DFT results

AgCs2F6Ga in Fm-3m; r²SCAN+rVV10; unit cell volume (40 atoms) 664.4 Å³; volume per atom 16.61 Å³
Cu2HgSc3 in P4/mmm; DFT (PBEsol); conventional cell volume 107.7 Å³; number of formula units Z 1
VSi5C6 in P3m1; DFT (PBE); unit cell volume (12 atoms) 128.3 Å³
barium hexafluorozirconate (BaZrF6) in Cmme; vdW-DF-cx (remark: doubtful: it relaxed to a cell whose proportions differ from the given one's by over 8%); cell volume V (Z = 4) 459.8 Å³
CdHg4ZnSe6 in Cm; PET-OMat-S (machine-learned potential); unit cell volume 704.3 Å³; number of atoms in the cell 24; volume per atom 29.35 Å³
cubic perovskite BaRuO3 in Pm-3m; r2SCAN meta-GGA; unit cell volume 65.21 Å³; number of formula units Z 1
titanium orthosilicate (TiSiO4) in I41/a; DFT (PBEsol); unit-cell volume 210.8 Å³; number of atoms in the cell 24
La3Pd6Ga2 in Im-3m; r2SCAN meta-GGA; volume of the unit cell (Z = 4) 892.8 Å³; volume per atom 20.29 Å³